Computed values

Pd3Ca2Ge in R-3m by DFT-r2SCAN -> magnetic moment per formula unit 0.00 μB
Na2GeO3 in P31 by DFT-PBEsol -> total magnetic moment 0.00 μB/formula unit
MgMoO in P4/nmm by DFT-r2SCAN -> magnetic moment per formula unit 0.00 μB
Gd2Ni2Sn in Immm by DFT-HSE06 -> net moment per formula unit 14.35 μB